Calculations on V7CrGa4N4 (P-3m1) with PBEsol+DMFT at 600 K, paramagnetic yield a mass enhancement by DMFT of 1.69, an electronic heat capacity coefficient γ by DMFT, per formula unit of 57.4 mJ/(mol K²), an instantaneous local moment by DMFT of 2.52 μB, a lasting local moment by DMFT of 1.56 μB and a paramagnet's gap by DMFT of 0.0 eV.